- silver hexafluoroantimonate (space group Ia-3), F_i, under the most favorable growth conditions for the defect: r2SCAN with HSE06 band edges (remark: further charges may be stable; From another starting structure this defect rearranged the whole cell, so a lower form exists, its energies are upper limits, and its levels may be wrong) formation energy with the Fermi level at midgap 0.37 eV